DFT results

We ran PET-MAD-S 1.6 (machine-learned potential) on CuCd2GaSe4 [I-4] and found that its formation energy per atom is -0.66 eV/atom.

When negative charge carriers (e⁻) in SnMgTe2 [No. 166] is calculated with HSE06 with spin–orbit coupling, the peak thermoelectric power factor per relaxation time at 300 K for a thermopower magnitude of 100 μV/K or more is 14 ×10¹⁰ W/(m K² s).

We ran HSE06 on the random-alloy phase of (InxGd1−x)2O3 (x = 0.375) [No. 206] and found that its calculated VBM–CBM gap is 3.99 eV.

We ran r²SCAN+rVV10 with HSE06 band edges on chlorine replacing selenium (Cl_Se) in Mg2P2Se6 [No. 148] and found that its ZPL of the conduction-band-to-defect transition (initial charge state 0) is 1.65 eV, its E_rel (e⁻ capture at q = 0) is 0.69 eV, its average phonon energy ⟨ħω⟩ for electron trapping at a defect of charge 0 is 29 meV, its S (Huang–Rhys, lower bound) for e⁻ capture at q = 0 is 23.8, its classical ΔE_b for nonradiative electron capture at charge 0 is 0.34 eV and its luminescence peak if a centre of charge 0 captures an electron radiatively is 0.96 eV.

When RuRhSr2O6 [No. 12] is calculated with r2SCAN, the E above hull is 0.0 meV atom⁻¹, the E_coh is 5.22 eV/atom and the ρ is 6.19 g cm⁻³.

We ran HSE06 on CrAgO4 [No. 63] and found that its high-frequency dielectric constant ε_∞ is 6.40, its index of refraction is 2.53, its birefringence magnitude is 0.352, its sub-bandgap reflectance is 0.188 and its electronic dipole polarizability is 12.9 Å³ per formula unit.

We ran r²SCAN+rVV10 on the Mössbauer signal from 237Np nuclei in NpAg2Rb2Se4 [No. 12] and found that its Np isomer shift relative to NpAl2 is 4 mm/s.

When SnBaN2 [No. 122] is calculated with PET-OMAD-S (machine-learned potential), the compression modulus is 83 GPa.

When Pt5V6Nb4B18 [No. 164] is calculated with r2SCAN, the shear modulus of elasticity is 156 GPa and the modulus of elasticity in tension is 393 GPa.

When Ga2AgSc3(10-18) [No. 164] is calculated with r2SCAN, the surface formation energy is 1.40 J/m².

We ran r2SCAN on Ni2CuIn [I4/mmm] and found that its interband imaginary permittivity ε″ at 3 eV is 10 and its interband imaginary permittivity ε″ at 5 eV is 8.7.

We ran TM on palladium disulfide [No. 58] (under biaxial strain of +3.6% in the (100) plane, other dimensions fixed) and found that its DOS near E_F (about ±0.2 eV) is 0.595 states/eV per atom, its energy difference ΔE with respect to the unstrained lattice is 28.03 meV atom⁻¹ and its ⟨σ_∥⟩ (tension positive) is 6.598 GPa.